DFT results

1. post-perovskite IrCaO₃: MS2 formation enthalpy -1.72 eV/atom
2. CaCrB3O7 [Cmme], at 600 K: r²SCAN+U frequency at which the normalised accumulated lattice thermal conductivity for 100 nm crystallites reaches 50% 191 cm⁻¹, frequency at which the normalised accumulated lattice thermal conductivity for 100 nm crystallites reaches 90% 682 cm⁻¹